Q: What does r2SCAN give for Ba2MgRh2 [#71]?
A: The Ba 5d partial density of states at the Fermi level per eV per Ba atom is 0.32 and the Rh 4d partial density of states at the Fermi level per eV per Rh atom is 0.24.

Task: estimate the r2SCAN+U result for CuCmO2 [#194].
Answer: formation energy -2.43 eV atom⁻¹

Task: estimate the r2SCAN result for LaTc2Si2B [P4/mmm].
Answer: real part of the dielectric function at 633 nm 0.30 and ε″(633 nm) 19

Task: estimate the LDA+SOC result for Zr3TaC [#221] (in the Ti3TaC lattice) (remark: without LO-TO splitting).
Answer: maximum zone-center phonon frequency (no LO-TO splitting) 749 cm⁻¹

Task: estimate the PBEsol result for Ge3Si2C [#156] (+1% (10-10) biaxial strain).
Answer: softest optical mode frequency at q = 0 (negative if unstable) 70.51 cm⁻¹

Task: estimate the derived from AMSET without the carriers' screening of phonons (r2SCAN's bands fitted to HSE06's, with spin-orbit coupling), and from the phonons' Boltzmann equation (r2SCAN+rVV10) result for ZnAlSbTe [#31] (temperature: 300).
Answer: maximum p-type thermoelectric figure of merit at 600 K (κL scaled from 300 K) 0.131

Q: What does r2SCAN+U give for Na2LiCeI6 [#146]?
A: The local magnetic moment on Ce is 1.03 μB.

Q: What does DFT (r2SCAN) give for CrGeSbO6 [#102] (start: r²SCAN)?
A: The starting DFT (r2SCAN) gap for G0W0 is 2.06 eV.

Q: What does r2SCAN+rVV10 with HSE06 band edges give for a niobium vacancy in Nb3SBr7 [#156] (optimal growth conditions for forming the defect) (remark: further charges may be stable)?
A: The formation energy with the Fermi level at midgap is 1.93 eV.

Task: estimate the r2SCAN+rVV10 with HSE06 band edges result for the B1 MgO(100)/orthorhombic SrSnO3(010) heterojunction.
Answer: valence band offset of MgO with respect to SrSnO3 0.0736 eV and conduction band offset of MgO with respect to SrSnO3 3.19 eV

Task: estimate the r2SCAN+U result for NiV2Te2O10 [#2].
Answer: B/G ratio 1.21, longitudinal wave speed cL 5.18 km s⁻¹, transverse sound velocity 3.24 km s⁻¹, vm 3.57 km s⁻¹, Debye temperature TD 466 K and minimum lattice thermal conductivity 1.2 W m-1 K-1

Q: What does HSE06 give for the phosphorus-vacancy pair (P(Te)–V(Cd)) in cubic CdTe (remark: P_Te–v_Cd can rearrange into a lower defect)?
A: The magnetic moment (q = -2) is 1 μB.

Q: What does r2SCANh give for PbIn2SnO6 [#148] (at 1.5 gigapascals)?
A: The calculated direct gap Eg,dir is 3.088 eV.

Q: What does r2SCAN with HSE06 band edges give for the oxygen self-interstitial in antiferrodistortive SrTiO3 (optimal growth conditions for forming the defect) (remark: further charges may be stable; By its imaginary polar vibration the perfect crystal would distort at 0 K, and these numbers are for the undistorted form)?
A: The formation energy with the Fermi level at midgap is 2.81 eV.

Task: estimate the r2SCAN+rVV10 result for K2LiAlAs2 [Ibam].
Answer: magnetization M 0.00 Bohr magnetons per atom

Task: estimate the HSE06 result for ReTcO6 [#225].
Answer: calculated band gap with SOC 0.00 eV

Task: estimate the r2SCAN result for Cu5ScO4 [P21/c].
Answer: calculated density 5.45 g/cc, energy relative to the most stable decomposition products 68 meV atom⁻¹ and cohesive energy 4.77 eV atom⁻¹

Task: estimate the r2SCAN result for Ag2FeGeSe4 [#31].
Answer: rms vibrational amplitude of Ag in the a direction at 298 K 0.203 Å, root-mean-square displacement of silver atoms along b at 298 K 0.173 Å, root-mean-square displacement of silver along the c axis at 298 K 0.163 Å, rms vibrational amplitude of Fe in the a direction at 298 K 0.120 Å, root-mean-square displacement of iron atoms along b at 298 K 0.136 Å and root-mean-square displacement of iron along the c axis at 298 K 0.127 Å

Task: estimate the vdW-DF2 result for Ca3Te2Se [#71].
Answer: softest optical mode frequency at q = 0 (negative if unstable) 77.59 cm⁻¹

Q: What does r2SCAN give for LaRhPdSn [#187]?
A: The real part of the dielectric function at 633 nm is -1.8 and the ε″(633 nm) is 15.

Task: estimate the r2SCAN result for SrLaAu [Cmcm].
Answer: elastic constant C44 16.5 GPa, elastic constant C55 17.1 GPa and elastic constant C66 17.8 GPa

Task: estimate the r2SCAN+U result for ZnCoO2 [P-4m2].
Answer: highest magnetic moment on any atom 2.46 μB, magnetization 0.00 T and ferromagnetic stabilization energy relative to the lowest competing magnetic order -42 meV per magnetic atom

Q: What does N12 give for CsZnAgSe2 [#67]?
A: The average high-frequency dielectric constant is 5.276 and the directionally averaged long-wavelength refractive index is 2.297.

Q: What does r2SCAN give for the 121Sb Mössbauer spectrum of Ba2Ir3SbO12 [C2]?
A: The δIS (Sb, rel. to InSb) is 7.51 mm/s, the Sb quadrupole coupling constant is -1.79 mm/s, the main component Vzz of the EFG tensor at Sb is 4.08 ×10²¹ V/m² and the electric field gradient asymmetry η at the antimony nucleus is 0.18.